First-principles data

hexagonal SnPdMg (space group P63mc) by DFT (PBEsol) -> ρ 7.21 g/cc, DOS at the Fermi level 0.36 per eV per atom
chalcopyrite Ga0.5Al0.5As (space group I-42d) by optB86b-vdW -> ρ 4.43 g/cc, ΔE vs. competing phases 4 meV/atom
tetragonal lutetium hydride oxide (LuHO) (space group P42/mmc) by r²SCAN+rVV10 -> ρ 9.41 g/cc, ΔE vs. competing phases 15 meV/atom, cohesive energy of the solid 5.76 eV atom⁻¹
rhombohedral nitronium hexafluorobromate ((NO2)BrF6) (space group R-3) by r²SCAN+D4 -> ρ 2.99 g/cc, ΔE vs. competing phases 8 meV/atom
titanium tin carbide MAX phase (space group P63/mmc) by DFT (PBEsol) -> ρ 6.460 g/cc, average nearest-neighbor distance ⟨d_NN⟩ 2.325 Å, cell parameter a 3.139 Å, lattice constant c 13.64 Å, mean distance between the tin site and the 12 closest atoms 3.036 Å; vs measured: density 6.36 g/cm³ (211 MAX phase, theoretical density from lattice parameters), a = 3.16, c = 13.67 Å (MAX phase)
orthorhombic CuSi2N3 (space group Imm2) by r2SCAN meta-GGA -> ρ 4.60 g/cc, ΔE vs. competing phases 148 meV/atom, cohesive energy of the solid 5.45 eV atom⁻¹
hexagonal Be4NbY2S (space group P-6m2) by r2SCAN meta-GGA -> ρ 4.41 g/cc, ΔE vs. competing phases 43 meV/atom, cohesive energy of the solid 4.79 eV atom⁻¹, DOS at the Fermi level 0.27 per eV per atom
hexagonal AlPt3Sc3Si2 (space group P-62m) by r2SCAN meta-GGA -> ρ 9.00 g/cc, ΔE vs. competing phases 21 meV/atom, cohesive energy of the solid 5.91 eV atom⁻¹, DOS at the Fermi level 0.43 per eV per atom
cubic InIrLi2 (space group F-43m) by r2SCAN meta-GGA -> ρ 8.68 g/cc, cohesive energy of the solid 3.49 eV atom⁻¹, DOS at the Fermi level 0.29 per eV per atom
C14 Mg2Ca by DFT (PBE) -> ρ 1.73 g/cc, ΔE vs. competing phases -48 meV/atom, cohesive energy of the solid 1.76 eV atom⁻¹, DOS at the Fermi level 0.64 per eV per atom
cubic InNaCs2Br6 (space group Fm-3m) by r²SCAN+rVV10 -> ρ 4.35 g/cc, ΔE vs. competing phases 2 meV/atom, cohesive energy of the solid 3.07 eV atom⁻¹
NdThOs3Si3 (space group P4/nmm), no spin by r2SCAN meta-GGA -> ρ 11.49 g/cc, DOS at the Fermi level 0.531 per eV per atom